According to r2SCAN+rVV10, Ag2GaTe3 [Cc] has a PDOS(E$_F$) of silver 4d orbitals per eV per atom of Ag of 0.24, a PDOS(E$_F$) of gallium 4s orbitals per eV per atom of Ga of 0.012, a PDOS(E$_F$) of gallium 4p orbitals per eV per atom of Ga of 0.047, a PDOS(E$_F$) of tellurium 5s orbitals per eV per atom of Te of 0.007 and a PDOS(E$_F$) of tellurium 5p orbitals per eV per atom of Te of 0.77.
At the r²SCAN level, MoSb$_2$ [Cmc2$_1$, #36] shows a PDOS(E$_F$) of molybdenum 4d orbitals per eV per atom of Mo of 0.28, a PDOS(E$_F$) of antimony 5s orbitals per eV per atom of Sb of 0.009 and a PDOS(E$_F$) of antimony 5p orbitals per eV per atom of Sb of 0.053.
At the r²SCAN level, La4ZnAl3 [P4/mmm] shows a PDOS(E$_F$) of lanthanum 5d orbitals per eV per atom of La of 0.80, a PDOS(E$_F$) of lanthanum 4f orbitals per eV per atom of La of 0.11, a PDOS(E$_F$) of zinc 3d orbitals per eV per atom of Zn of 0.017 and a PDOS(E$_F$) of aluminum 3p orbitals per eV per atom of Al of 0.41.
At the r²SCAN level, FeHfMnTi [P4mm, #99] shows a PDOS(E$_F$) of hafnium 5d orbitals per eV per atom of Hf of 0.67, a PDOS(E$_F$) of titanium 3d orbitals per eV per atom of Ti of 0.76, a PDOS(E$_F$) of manganese 3d orbitals per eV per atom of Mn of 1.12 and a PDOS(E$_F$) of iron 3d orbitals per eV per atom of Fe of 0.68.
At the r²SCAN level, ordered Mg$_{0.5}$Zn$_{0.5}$Cu$_2$In [P4/mmm, #123] shows a PDOS(E$_F$) of copper 3d orbitals per eV per atom of Cu of 0.050, a PDOS(E$_F$) of zinc 3d orbitals per eV per atom of Zn of 0.006, a PDOS(E$_F$) of indium 5s orbitals per eV per atom of In of 0.045 and a PDOS(E$_F$) of indium 5p orbitals per eV per atom of In of 0.36.
At the r²SCAN level, S$_3$Sc$_2$Zr [P6$_3$/mmc, #194] shows a PDOS(E$_F$) of scandium 3d orbitals per eV per atom of Sc of 0.76, a PDOS(E$_F$) of zirconium 4d orbitals per eV per atom of Zr of 0.47 and a PDOS(E$_F$) of sulfur 3p orbitals per eV per atom of S of 0.041.
At the r²SCAN level, Ag$_2$Al$_7$Ca$_2$Y [R$\bar{3}$m, #166] shows a PDOS(E$_F$) of calcium 3d orbitals per eV per atom of Ca of 0.42, a PDOS(E$_F$) of yttrium 4d orbitals per eV per atom of Y of 0.69, a PDOS(E$_F$) of silver 4d orbitals per eV per atom of Ag of 0.047 and a PDOS(E$_F$) of aluminum 3p orbitals per eV per atom of Al of 0.28.
At the r²SCAN level, AmBNaO$_3$ [C2/m, #12] shows a PDOS(E$_F$) of americium 6d orbitals per eV per atom of Am of 0.009, a PDOS(E$_F$) of americium 5f orbitals per eV per atom of Am of 0.34, a PDOS(E$_F$) of boron 2p orbitals per eV per atom of B of 0.001 and a PDOS(E$_F$) of oxygen 2p orbitals per eV per atom of O of 0.008.
At the r²SCAN level, NiZn$_2$Zr$_6$ [P$\bar{6}$2m, #189] shows a PDOS(E$_F$) of zirconium 4d orbitals per eV per atom of Zr of 1.05, a PDOS(E$_F$) of nickel 3d orbitals per eV per atom of Ni of 0.27 and a PDOS(E$_F$) of zinc 3d orbitals per eV per atom of Zn of 0.023.
According to r²SCAN, BCIrTh [P4/nmm, #129] has a PDOS(E$_F$) of thorium 6d orbitals per eV per atom of Th of 0.19, a PDOS(E$_F$) of thorium 5f orbitals per eV per atom of Th of 0.092, a PDOS(E$_F$) of iridium 5d orbitals per eV per atom of Ir of 0.29, a PDOS(E$_F$) of boron 2p orbitals per eV per atom of B of 0.15 and a PDOS(E$_F$) of carbon 2p orbitals per eV per atom of C of 0.11.
According to r²SCAN, AgGaLa$_3$ [Cmcm, #63] has a PDOS(E$_F$) of lanthanum 5d orbitals per eV per atom of La of 1.02, a PDOS(E$_F$) of lanthanum 4f orbitals per eV per atom of La of 0.10, a PDOS(E$_F$) of silver 4d orbitals per eV per atom of Ag of 0.083, a PDOS(E$_F$) of gallium 4s orbitals per eV per atom of Ga of 0.023 and a PDOS(E$_F$) of gallium 4p orbitals per eV per atom of Ga of 0.48.
At the r²SCAN level, GaPV$_6$ [Pm$\bar{3}$, #200] shows a PDOS(E$_F$) of vanadium 3d orbitals per eV per atom of V of 1.32, a PDOS(E$_F$) of gallium 4s orbitals per eV per atom of Ga of 0.018, a PDOS(E$_F$) of gallium 4p orbitals per eV per atom of Ga of 0.31 and a PDOS(E$_F$) of phosphorus 3p orbitals per eV per atom of P of 0.10.
At the r2SCAN+rVV10 level, Cs$_2$InMgSb$_2$ [Ibam, #72] shows a PDOS(E$_F$) of indium 5s orbitals per eV per atom of In of 0.27, a PDOS(E$_F$) of indium 5p orbitals per eV per atom of In of 0.042, a PDOS(E$_F$) of antimony 5s orbitals per eV per atom of Sb of 0.006 and a PDOS(E$_F$) of antimony 5p orbitals per eV per atom of Sb of 0.16.
According to r²SCAN, YMgNi2Ga2 [P-3m1] has a PDOS(E$_F$) of yttrium 4d orbitals per eV per atom of Y of 0.78, a PDOS(E$_F$) of nickel 3d orbitals per eV per atom of Ni of 0.67, a PDOS(E$_F$) of gallium 4s orbitals per eV per atom of Ga of 0.033 and a PDOS(E$_F$) of gallium 4p orbitals per eV per atom of Ga of 0.64.
At the r²SCAN level, Ga$_2$Mg$_2$Zn$_{15}$ [R$\bar{3}$m, #166] shows a PDOS(E$_F$) of zinc 3d orbitals per eV per atom of Zn of 0.007, a PDOS(E$_F$) of gallium 4s orbitals per eV per atom of Ga of 0.069 and a PDOS(E$_F$) of gallium 4p orbitals per eV per atom of Ga of 0.38.
According to r²SCAN, B$_2$Co$_5$InMg$_2$ [P4/mbm, #127] has a PDOS(E$_F$) of cobalt 3d orbitals per eV per atom of Co of 0.70, a PDOS(E$_F$) of indium 5s orbitals per eV per atom of In of 0.010, a PDOS(E$_F$) of indium 5p orbitals per eV per atom of In of 0.26 and a PDOS(E$_F$) of boron 2p orbitals per eV per atom of B of 0.17.